Simulation summary

compound & space group & functional & result \\
\hline
FeCdSi5 & Ama2 & DFT-r2SCAN & volume of the unit cell (Z = 4) 436.4 Å³ \\
rhombohedral Hg₃S₂Se & No. 160 & DFT (LDA) & cell volume (hexagonal axes, Z = 3) 466.4 Å³ \\
orthorhombic Ba₃Al₂N₄ & No. 52 & DFT-r2SCAN & volume of the conventional unit cell (36 atoms) 637.2 Å³ \\
triclinic C₁₀H₈Cl₂F₂N₂Pt & No. 2 & HSE06+D3(BJ) & unit cell volume 293.8 Å³; number of formula units Z 1 \\
monoclinic Be₂B₂O₅ & No. 8 & DFT-r2SCAN & volume of the unit cell (18 atoms) 130.9 Å³ \\
CeAuBr6 & C2/m & r²SCAN+rVV10 & unit cell volume (Z = 2) 525.4 Å³ \\
orthorhombic PbZrO₃ & No. 38 & CHGNet 0.3.0+D3(BJ) (machine-learned potential) & unit cell volume 149.7 Å³; number of formula units Z 2 \\
Ba2MgMoO6 & Fm-3m & r²SCAN+rVV10 & unit cell volume (40 atoms) 525.2 Å³ \\